Simulation summary

BaZrN2 in P4/nmm by r2SCAN+rVV10 -> unit cell volume 144.9 Å³, number of formula units Z 2, volume per atom 18.11 Å³
cadmium(II) telluride (CdTe) in R3m, rhombohedral by SCAN+rVV10 -> unit cell volume (hexagonal axes) 1034 Å³, number of formula units Z 15, volume per atom 34.48 Å³
AgSn₂ in R3̄m, rhombohedral by DFT (PBEsol) -> unit-cell volume (hexagonal axes) 223.2 Å³, number of formula units Z 3, volume per atom 24.80 Å³
Hf₄C₃O in Cmmm, orthorhombic by rMS-RPBEl -> conventional cell volume (16 atoms) 196.4 Å³
Cs₂Ba₃Mo₃Re₂O₂₀ in I4̄2d, tetragonal by r2SCAN meta-GGA -> volume of the conventional unit cell 2208 Å³, number of atoms in the cell 120
Pt₂Ni₂Ge₃Si in Pm, monoclinic by DFT-LDA -> conventional cell volume 113.6 Å³, number of formula units Z 1, volume per atom 14.20 Å³
LaHCl in R3̄m, rhombohedral by vdW-DF-cx -> volume of the conventional unit cell (hexagonal axes, 18 atoms) 399.1 Å³, volume per atom 22.17 Å³
MgCdZn3Se5 in Imm2 by DFT (PBEsol) -> cell volume V 484.6 Å³, number of formula units Z 2
Ni₈LiCu₃ in P3̄m1, trigonal by DFT (PBEsol) -> unit cell volume 127.1 Å³, number of atoms in the cell 12
Al₃BP₄ in Amm2, orthorhombic by DFT (PBEsol) -> cell volume (Z = 2) 289.4 Å³, volume per atom 18.09 Å³
ordered GeTe₀.₅S₀.₅ in P2₁/m, monoclinic by r2SCAN+rVV10 -> unit cell volume (8 atoms) 198.6 Å³, volume per atom 24.82 Å³
ordered Mg₂Ge₀.₅Si₀.₅O₄ in P3m1, trigonal by DFT-LDA -> unit cell volume (14 atoms) 146.4 Å³
high quartz (silicon(IV) oxide) by PBE+D3(BJ) -> volume of the unit cell 124.6 Å³, number of atoms in the cell 9
cubic hafnium(IV) oxide by DFT (PBEsol) -> unit-cell volume (Z = 4) 128.3 Å³, volume per atom 10.69 Å³
HfAg in P4/nmm, tetragonal by B3LYP -> volume of the conventional unit cell 81.16 Å³, number of formula units Z 2
ordered Sc₀.₆In₀.₄N in I4/mmm, tetragonal by DFT (PBE) -> volume of the unit cell 242.8 Å³, number of atoms in the cell 20